[BEEF-vdW] sulphur trioxide (space group P21/c, no. 14): unit cell volume = 228.0 Å³, number of atoms in the cell = 16
[DFT (r2SCAN)] Ca2MgS3 (space group Immm): unit cell volume (12 atoms) = 256.2 Å³
[MACE-MPA-0 (machine-learned potential)] Al5Co2Ni2Rh (space group P4/mmm, no. 123): unit cell volume (Z = 1) = 121.6 Å³, volume per atom = 12.16 Å³
[DFT-LDA] rhombohedral indium monoselenide: unit cell volume (hexagonal axes, 12 atoms) = 330.6 Å³